F1 O11 V6 [Pm, #6] by r2SCAN+U → effective density of states for holes at room temperature 2.2e+19 cm^-3, spacing between the uppermost valence band and the next one of like spin 0.23 eV, energy spacing ΔE between the α- and β-spin valence-band tops 1.33 eV
Ti3V5O16 [Cm] by r2SCAN+U → effective density of states for holes at room temperature 7.6e+20 cm^-3, spacing between the uppermost valence band and the next one of like spin 0.02 eV, energy spacing ΔE between the α- and β-spin valence-band tops 1.58 eV
Ba1 F6 Fe1 Li1 [P312, #149] by r2SCAN+U → effective density of states for holes at room temperature 9e+20 cm^-3, spacing between the uppermost valence band and the next one of like spin 0.00 eV, energy spacing ΔE between the α- and β-spin valence-band tops 0.88 eV
F3 Mn2 O1 [Cmcm, #63] by r2SCAN+U → effective density of states for holes at room temperature 2.8e+20 cm^-3, spacing between the uppermost valence band and the next one of like spin 0.04 eV, energy spacing ΔE between the α- and β-spin valence-band tops 1.97 eV
Mn1 O6 Po2 [P2_1/c, #14] by r2SCAN+U → effective density of states for holes at room temperature 1.1e+20 cm^-3, spacing between the uppermost valence band and the next one of like spin 0.00 eV, energy spacing ΔE between the α- and β-spin valence-band tops 0.24 eV
brownmillerite Sr2Mn2O5 [Ima2, #46] by r2SCAN+U → effective density of states for holes at room temperature 6.3e+19 cm^-3, spacing between the uppermost valence band and the next one of like spin 0.05 eV, energy spacing ΔE between the α- and β-spin valence-band tops 0.72 eV
Cu1 Na2 O8 Se2 [P-1, #2] by DFT (r2SCAN) → effective density of states for holes at room temperature 5.9e+20 cm^-3, spacing between the uppermost valence band and the next one of like spin 0.68 eV, energy spacing ΔE between the α- and β-spin valence-band tops 0.48 eV
Ca2 Cr1 O6 Ti1 [P2_1/c, #14] by r2SCAN+U → effective density of states for holes at room temperature 4.5e+20 cm^-3, spacing between the uppermost valence band and the next one of like spin 0.00 eV, energy spacing ΔE between the α- and β-spin valence-band tops 0.81 eV